1. ordered Mg$_{0.2}$Cd$_{0.8}$Te [R3m], (01-120) facet, MgCd$_4$Te$_5$ termination above MgCd$_4$Te$_5$, from the bulk band edges: r2SCAN+rVV10 E$_{vac}$ − E$_{VBM}$ 5.6 eV
2. SrAgAs [P63/mmc], (10-12) surface, ending in AgAs over 2 Sr, from the bulk band edges: HSE06 hybrid DFT E$_{vac}$ − E$_{VBM}$ 3.2 eV
3. SnP$_2$N$_4$ [Cmm2], (100) facet, a half-occupied layer of Sn$_4$N$_4$ termination above 4 P, from the bulk band edges: r2SCAN meta-GGA E$_{vac}$ − E$_{VBM}$ 5.7 eV
4. Ba$_2$ZnF$_6$ [Cmce], (311) facet, a half-occupied layer of F termination above 2 F and 2 F, from the bulk band edges: r2SCAN meta-GGA E$_{vac}$ − E$_{VBM}$ 7.4 eV
5. BaSr$_5$O$_6$ [C2/m], (131) facet: r2SCAN meta-GGA E$_{vac}$ − E$_{VBM}$ 3.6 eV
6. NbCrTe$_5$ [P2$_1$/m], (010) facet, 5.7 Å thick: GGA-PBEsol E$_{vac}$ − E$_{VBM}$ 4.5 eV